Computed values

Within r2SCAN meta-GGA, MgLi2SnS4 [#121] is found to have a formation enthalpy of -1.23 eV/atom.